NiAuSe2 (P21/m) by hybrid DFT (HSE06) -> computed band gap 0.00 eV
La3Pd4Ag4 (Immm) by optB88-vdW -> computed band gap 0.00 eV
CuAgGeS3 (Cm) by hybrid DFT (HSE06) -> computed band gap 0.66 eV
CaN2Cl2 (C2/m), (001)-plane biaxial strain: +1.6% by evGW@r2SCAN -> computed band gap 10.92 eV
ScTiFeCo (F-43m) by DFT (r2SCAN) -> computed band gap 0.00 eV
RhAgHgGe (F-43m) by hybrid DFT (HSE06) -> computed band gap 0.00 eV
InSbS3 (Pnma) by hybrid DFT (HSE06) -> computed band gap 2.13 eV
In3GaP3As (Pmm2), fixed In3GaP3Sb cell by DFT (PBEsol) (remark: doubtful: the gap is so narrow that the bands may be crossed or inverted) -> computed band gap 0.10 eV